First-principles data

## TiMoRe$_{2}$ in Fm-3m
G₀W₀@r2SCAN results
G0W0 electron lifetime at 2 eV: 15.7 fs
G₀W₀ IMFP for 2 eV electrons: 6.7 nm
G₀W₀ IMFP for 5 eV electrons: 1.6 nm
inelastic lifetime τ of 2 eV holes in the G0W0 approximation: 14.2 fs
G0W0 hole inelastic mean free path at 2 eV: 6.4 nm